First-principles data

## zirconium nickel silicide Zr15NiSi16 (No. 8)
r2SCAN results
unit cell volume: 1123 Å³
number of formula units Z: 2

## yttrium nickel boride YNi4B (No. 191)
PBEsol results
unit cell volume: 143.7 Å³
number of formula units Z: 2

## PdSbTe (No. 198)
r2SCAN results
unit cell volume: 288.7 Å³
number of atoms in the cell: 12

## c-Zr3N4 (I-43d)
PBE+D3 results
conventional cell volume (28 atoms): 303.5 Å³

## ScAl3Te6 (R3)
r2SCAN results
cell volume (hexagonal axes): 844.2 Å³
number of atoms in the cell: 30
volume per atom: 28.14 Å³

## GeMg2SiSr2 (No. 99)
PET-OMAD-S (machine-learned potential) results
volume of the unit cell: 151.7 Å³
number of formula units Z: 1
volume per atom: 25.28 Å³

## AsB2In4P5 (No. 8)
PBEsol results
unit-cell volume: 487.5 Å³
number of atoms in the cell: 24
volume per atom: 20.31 Å³

## vanadium phosphide VP (No. 109)
r2SCAN results
unit-cell volume: 105.4 Å³
number of atoms in the cell: 8